Calculated properties

Rb2Li2HfSe4 in C2/m by r2SCAN+rVV10 => formation energy relative to the convex hull 0.0 meV per atom, cohesive energy (E$_{coh}$) 4.02 eV/atom, density ρ 5.00 g/cm^3, ΔE$_{f}$ with SOC -1.527 eV/atom
Li$_{2}$Tl(CO$_{3}$)(PO$_{4}$) in P2$_{1}$/m, #11 by r²SCAN => formation energy relative to the convex hull 56 meV per atom, cohesive energy (E$_{coh}$) 4.87 eV/atom, density ρ 4.26 g/cm^3, ΔE$_{f}$ with SOC -1.853 eV/atom
GdYZn2As2O2 in P4mm by r²SCAN => formation energy relative to the convex hull 1 meV per atom, cohesive energy (E$_{coh}$) 4.83 eV/atom, density ρ 6.67 g/cm^3
potassium chlorite in Cmcm, #63 by r²SCAN => formation energy relative to the convex hull 362 meV per atom, cohesive energy (E$_{coh}$) 2.73 eV/atom, density ρ 2.48 g/cm^3
RbBa$_{3}$SbO$_{6}$ in R-3c, #167 by r²SCAN => formation energy relative to the convex hull 0.0 meV per atom, cohesive energy (E$_{coh}$) 4.82 eV/atom, density ρ 6.02 g/cm^3, ΔE$_{f}$ with SOC -2.416 eV/atom
RbPrW2O8 in C2/c by r²SCAN (remark: 4f levels left out) => formation energy relative to the convex hull 0.0 meV per atom, density ρ 7.02 g/cm^3, ΔE$_{f}$ with SOC -2.721 eV/atom
C$_{13}$H$_{8}$Co$_{2}$MoO$_{7}$ in P-1, #2 by r2SCAN+rVV10 => formation energy relative to the convex hull 343 meV per atom, cohesive energy (E$_{coh}$) 5.36 eV/atom, density ρ 2.44 g/cm^3
K3SeBrF6 in P4/mbm by r²SCAN => formation energy relative to the convex hull 51 meV per atom, cohesive energy (E$_{coh}$) 3.33 eV/atom, density ρ 3.03 g/cm^3
CaAgPuCl$_{6}$ in P-31c, #163 by r2SCAN+rVV10 => formation energy relative to the convex hull 60 meV per atom, cohesive energy (E$_{coh}$) 4.03 eV/atom, density ρ 4.13 g/cm^3, ΔE$_{f}$ with SOC -2.130 eV/atom
KNa$_{2}$RhBr$_{6}$ in R3, #146 by r2SCAN+rVV10 => formation energy relative to the convex hull 73 meV per atom, cohesive energy (E$_{coh}$) 3.06 eV/atom, density ρ 3.81 g/cm^3
C$_{14}$H$_{10}$F$_{4}$N$_{2}$O$_{4}$ in P-1, #2 by r2SCAN+rVV10 => formation energy relative to the convex hull 303 meV per atom, cohesive energy (E$_{coh}$) 5.08 eV/atom, density ρ 1.80 g/cm^3
Ca$_{10}$(O$_{2}$)(PO$_{4}$)$_{6}$ in P-3, #147 by r²SCAN => formation energy relative to the convex hull 0.0 meV per atom, cohesive energy (E$_{coh}$) 5.83 eV/atom, density ρ 3.22 g/cm^3